First-principles data

According to r2SCAN+rVV10, Pd(NO3)2 in No. 14 (T = 300 K) has a median speed (heat carriers) of 2.3 km/s. At the r2SCAN+rVV10 level, KAlTe2 in No. 140 (T = 600 K) shows a median speed (heat carriers along the best direction) of 1.5 km/s and a median lifetime (heat carriers along the best direction) of 3.7 ps. According to r2SCAN meta-GGA, MgB2C2 in No. 64 (T = 300 K) has a median speed (heat carriers along the best direction) of 6.7 km/s and a median lifetime (heat carriers along the best direction) of 2.9 ps. According to r2SCAN meta-GGA, KAuO2 in No. 47 (T = 300 K) has a median speed (heat carriers along the worst direction) of 1.3 km/s and a median lifetime (heat carriers along the worst direction) of 4.6 ps. At the r2SCAN+rVV10 level, CaSc2Te4 in No. 10 (T = 600 K) shows a median speed (heat carriers along the best direction) of 1.4 km/s and a median lifetime (heat carriers along the best direction) of 7.6 ps. According to r2SCAN+rVV10, In2S3 in Cmc21 (at 300 K) has a median speed (heat carriers along the worst direction) of 1.4 km/s and a median lifetime (heat carriers along the worst direction) of 59 ps. At the r2SCAN meta-GGA level, Zr(PO4)F in No. 15 (T = 300 K) shows a median speed (heat carriers along the worst direction) of 1.6 km/s and a median lifetime (heat carriers along the worst direction) of 7.1 ps. At the r2SCAN meta-GGA level, LiYW2O8 in P2/c (at 300 K) shows a median speed (heat carriers along the worst direction) of 1.3 km/s and a median lifetime (heat carriers along the worst direction) of 3.2 ps. According to r2SCAN meta-GGA, Ba3Sc2H2O5 in No. 139 (T = 300 K) has a median speed (heat carriers along the best direction) of 2.6 km/s and a median lifetime (heat carriers along the best direction) of 20 ps. At the r2SCAN+U level, α-quartz-type FePO4 (T = 300 K) shows a median speed (heat carriers) of 2.2 km/s. According to r2SCAN+rVV10, CdI2-type HfS2 (T = 600 K) has a median speed (heat carriers along the best direction) of 2.6 km/s and a median lifetime (heat carriers along the best direction) of 11 ps. According to r2SCAN meta-GGA, AuInS2 in No. 194 (T = 600 K) has a median speed (heat carriers along the worst direction) of 1.4 km/s and a median lifetime (heat carriers along the worst direction) of 18 ps. At the r2SCAN+U level, WP3O9 in No. 9 (T = 300 K) shows a median speed (heat carriers) of 2.4 km/s. At the r2SCAN meta-GGA level, Sr3Cu2Zn2As4 in No. 164 (T = 300 K) shows a median speed (heat carriers along the worst direction) of 1.8 km/s and a median lifetime (heat carriers along the worst direction) of 27 ps. At the r2SCAN+rVV10 level, P-Cu2WS4 (T = 600 K) shows a median speed (heat carriers along the worst direction) of 1.1 km/s and a median lifetime (heat carriers along the worst direction) of 19 ps. At the r2SCAN+U level, MnVP2O7 in No. 5 (T = 300 K) shows a median speed (heat carriers) of 3.2 km/s.